Simulation summary

r²SCAN+U predicts that Na3UF8 (I4/mmm) has a U 6d orbital occupancy per atom of 1.3, a DOS-weighted average of E − E_VBM over occupied U 6d states of -4.78 eV, a U 5f orbital occupancy per atom of 2.3, a DOS-weighted average of E − E_VBM over occupied U 5f states of -2.33 eV, a F 2p orbital occupancy per atom of 5.5 and a DOS-weighted average of E − E_VBM over occupied F 2p states of -3.46 eV.

r²SCAN gives LaRhSn (P-62m) a transition temperature Tc calculated with μ* set to 0.10 of 8.6 K and a transition temperature Tc calculated with μ* set to 0.16 of 5.8 K.

r²SCAN+rVV10 shifted to the HSE06 gap gives TeSe2 (C2) a long-wavelength refractive index of 3.85, an ε_inf of 14.8, a 589 nm refractive index of 4.54, a static electronic birefringence of 0.815, an optical birefringence at 589 nm of 1.187 and an absorption threshold for vertical transitions at α = 1 μm⁻¹ of 1.26 eV.

r²SCAN+rVV10 gives OsOF4 (P212121) a minimum Os–O interatomic distance of 1.64 angstrom and a minimum Os–F interatomic distance of 1.85 angstrom.

HSE predicts that CsY(SeO4)2 (P-3) has a calculated minimum vertical gap between the valence and conduction bands of 6.28 eV and a calculated band gap with SOC of 6.27 eV.

r²SCAN predicts that K2PdF6 (P-3m1) has a calculated energy gap of 2.61 eV.

r²SCAN gives HfGa12 (Im-3) a Ga–Ga nearest-neighbor distance of 2.78 angstrom and a minimum Hf–Ga interatomic distance of 2.85 angstrom.

r²SCAN predicts that palmierite-type Ba3(PO4)2 has an incompressibility of 80 GPa.